* Ba2Ca2SbAsO [No. 107]: r²SCAN+rVV10 Cv(50 K) 66.5 J/(mol K), Cv(100 K) 120.4 J/(mol K), Cv(200 K) 155.4 J/(mol K), Cv(298 K) 165.2 J/(mol K), Cv(600 K) 172.2 J/(mol K), Cv(1000 K) 173.6 J/(mol K)
* CaZn2F6 [No. 162]: r2SCAN meta-GGA Cv(50 K) 36.0 J/(mol K), Cv(100 K) 97.2 J/(mol K), Cv(200 K) 168.3 J/(mol K), Cv(298 K) 195.3 J/(mol K), Cv(600 K) 216.9 J/(mol K), Cv(1000 K) 221.4 J/(mol K)
* Sr3CdIrO6 [No. 167]: r2SCAN meta-GGA Cv(50 K) 48 J/(mol K), Cv(100 K) 119 J/(mol K), Cv(200 K) 198 J/(mol K), Cv(298 K) 232 J/(mol K), Cv(600 K) 262 J/(mol K), Cv(1000 K) 270 J/(mol K)
* UCo2P2 [No. 129]: r2SCAN meta-GGA Cv(50 K) 22.0 J/(mol K), Cv(100 K) 58.0 J/(mol K), Cv(200 K) 97.0 J/(mol K), Cv(298 K) 110.5 J/(mol K), Cv(600 K) 121.0 J/(mol K), Cv(1000 K) 123.5 J/(mol K)
* Ta2RuPtSn2 [I-42d]: r2SCAN meta-GGA Cv(50 K) 43.2 J/(mol K), Cv(100 K) 99.6 J/(mol K), Cv(200 K) 133.8 J/(mol K), Cv(298 K) 142.2 J/(mol K), Cv(600 K) 147.6 J/(mol K), Cv(1000 K) 148.8 J/(mol K)
* HgCd(SCN)4 (cadmium mercury thiocyanate) [No. 82]: r2SCAN meta-GGA Cv(50 K) 102 J/(mol K), Cv(100 K) 168 J/(mol K), Cv(200 K) 231 J/(mol K), Cv(298 K) 263 J/(mol K), Cv(600 K) 304 J/(mol K), Cv(1000 K) 325 J/(mol K)
* NaGaSi2O6 clinopyroxene: r2SCAN meta-GGA Cv(50 K) 15 J/(mol K), Cv(100 K) 58 J/(mol K), Cv(200 K) 125 J/(mol K), Cv(298 K) 165 J/(mol K), Cv(600 K) 218 J/(mol K), Cv(1000 K) 237 J/(mol K)
* TeSe [No. 1]: r²SCAN+rVV10 Cv(50 K) 25.6 J/(mol K), Cv(100 K) 40.0 J/(mol K), Cv(200 K) 47.0 J/(mol K), Cv(298 K) 48.6 J/(mol K), Cv(600 K) 49.6 J/(mol K), Cv(1000 K) 49.8 J/(mol K)